First-principles data

Ta4CN [I-4m2] by r²SCAN → cell volume (Z = 2) 162.9 Å³
rhombohedral Lu3InS6 [R-3] by r²SCAN → unit cell volume (hexagonal axes) 1435 Å³, number of formula units Z 6
tetragonal TaWC2 [P4/mmm] by CHGNet 0.3.0 (machine-learned potential) → unit cell volume (4 atoms) 43.62 Å³, volume per atom 10.90 Å³
AgCu2Sc3Se6 [P31m] by r²SCAN → conventional cell volume (12 atoms) 263.4 Å³
monoclinic K2Li2HfSe4 [C2/m] by PET-OMAD-S+D3(BJ) (machine-learned potential) → volume of the conventional unit cell 398.0 Å³, number of formula units Z 2
monoclinic NaAsS2 [P21/c] by LAK → cell volume V (16 atoms) 381.9 Å³, volume per atom 23.87 Å³
rhombohedral Mg3ZnPt6Si2 [R3m] by PET-OMAD-S (machine-learned potential) → cell volume (hexagonal axes) 565.6 Å³, number of formula units Z 3, volume per atom 15.71 Å³
monoclinic Ni5Ge3 [C2/c] by r²SCAN → conventional cell volume (Z = 4) 387.5 Å³
cubic Be4FeSi [F-43m] by PET-OMat-S (machine-learned potential) → cell volume V (Z = 4) 200.8 Å³, volume per atom 8.368 Å³
BaRh [P63/mmc] by GGA-PBEsol → unit cell volume 114.5 Å³, number of atoms in the cell 4
tetragonal Rh2ZnH2 [I4/mmm] by r²SCAN → cell volume V (10 atoms) 91.00 Å³
In2SnO5 [Pnma] by r²SCAN → volume of the unit cell 402.6 Å³, number of formula units Z 4, volume per atom 12.58 Å³
orthorhombic LiYGe [Pnma] by r²SCAN → volume of the conventional unit cell (Z = 4) 240.1 Å³
cubic Cd2AuAg [Fm-3m] by LDA+SOC → volume of the unit cell (Z = 4) 281.3 Å³
cubic Mn3InC [Pm-3m] by r²SCAN (remark: doubtful) → volume of the conventional unit cell 67.65 Å³, number of atoms in the cell 5
tetragonal Nb8Fe [I4/mmm] by r²SCAN → volume of the conventional unit cell 311.0 Å³, number of formula units Z 2
rhombohedral Ga4AlAs3Sb2 [R3m] by r²SCAN → volume of the unit cell (hexagonal axes) 758.9 Å³, number of formula units Z 3
orthorhombic Zr4CN [Cmmm] by GGA-PBEsol → cell volume V (12 atoms) 194.1 Å³, volume per atom 16.18 Å³
tetragonal CsIr2SnAs [I4mm] by r²SCAN → cell volume (Z = 2) 266.4 Å³
trigonal ordered In0.75Ga0.25Se0.75S0.25 [P3m1] by PET-OMat-S+D3(BJ) (machine-learned potential) → unit cell volume 218.0 Å³, number of atoms in the cell 8
Al2Mo5 [R-3m] by GGA-PBEsol → unit cell volume (hexagonal axes) 318.3 Å³, number of atoms in the cell 21, volume per atom 15.16 Å³
orthorhombic ordered In0.5Al0.5P0.5As0.5 [Pmm2] by GGA-PBE → unit-cell volume 99.43 Å³, number of atoms in the cell 4
TaWMo2 [Cmm2] by PET-OMAD-S (machine-learned potential) → unit-cell volume (8 atoms) 127.5 Å³, volume per atom 15.94 Å³
rhombohedral Be2GeO4 [R-3] by HSE → unit cell volume (hexagonal axes, Z = 18) 1184 Å³
h-ScN [P63/mmc] by rev-vdW-DF2 → volume of the conventional unit cell (Z = 2) 53.51 Å³
orthorhombic LaBiO2IBr [Imm2] by SevenNet-l3i5+D3(BJ) (machine-learned potential) → cell volume (Z = 4) 569.2 Å³
rhombohedral CaBiSbTiO6 [R3] by r2SCAN+D3(BJ)-ATM → volume of the conventional unit cell (hexagonal axes) 424.5 Å³, number of atoms in the cell 30
monoclinic BiRuTe [P21/c] by r²SCAN → cell volume 283.4 Å³, number of atoms in the cell 12, volume per atom 23.62 Å³
trigonal Ge6SSeTe4 [P-3m1] by MACE-MPA-0 (machine-learned potential) → volume of the conventional unit cell (Z = 1) 300.9 Å³, volume per atom 25.07 Å³
tetragonal AgCuAl2 [I-4m2] by GGA-PBEsol → cell volume V 117.8 Å³, number of atoms in the cell 8, volume per atom 14.72 Å³
tetragonal germanium dioxide (GeO2) [I-4] by GGA-PBEsol → unit cell volume 411.3 Å³, number of atoms in the cell 24, volume per atom 17.14 Å³
tetragonal CaGe2Zn2 [I4/mmm] by vdW-DF2 → unit cell volume 222.3 Å³, number of atoms in the cell 10